[GGA-PBEsol] monoclinic Ge7S5Se2 (C2/m): shear modulus (Hill average) = 50.91 GPa, Young's modulus (Hill average) = 122.9 GPa, Poisson's ratio (Hill average) = 0.207, longitudinal speed of sound in a polycrystal = 5.264 km/s, transverse speed of sound in a polycrystal = 3.200 km/s, elastic Debye temperature = 389.6 K
[EAM (force field)] orthorhombic CoTa5 (Cmmm): shear modulus (Hill average) = 50.96 GPa, Young's modulus (Hill average) = 138.8 GPa, Poisson's ratio (Hill average) = 0.361, longitudinal speed of sound in a polycrystal = 3.856 km/s, transverse speed of sound in a polycrystal = 1.797 km/s, elastic Debye temperature = 234.8 K
[GGA-PBEsol] rosiaite-type nickel antimonate (P-31m): shear modulus (Hill average) = 68.57 GPa, Young's modulus (Hill average) = 178.1 GPa, elastic constant C11 = 306.9 GPa, elastic constant C12 = 148.6 GPa, elastic constant C13 = 82.52 GPa, elastic constant C33 = 171.8 GPa
[EAM (force field)] FePd4 (I4/m): shear modulus (Hill average) = 54.71 GPa, Young's modulus (Hill average) = 150.4 GPa, elastic constant C11 = 258.5 GPa, elastic constant C12 = 159.7 GPa, elastic constant C13 = 179.8 GPa, elastic constant C33 = 240.4 GPa